Computed values

Formula & Space group & Theory & Unit-cell volume (8 atoms) [Å³] & Volume per atom [Å³] \\
\hline
NiRhF6 & P312 & GGA-PBEsol & 89.01 & 11.13 \\